{"compound": "MnSn2F6", "space_group": "P-3m1", "method": "r2SCAN+U+rVV10", "density-of-states mass of conduction electrons [m_0]": 0.65, "effective density of states for electrons at room temperature [cm^-3]": 1.3e+19, "E(next same-spin CB) − E(lowest CB) [eV]": 1.34, "energy of the opposite-spin conduction band minimum above the CBM [eV]": 0.18, "hole eff. mass [m_0]": 2.6, "effective hole mass for density of states calculations [m_0]": 3.9}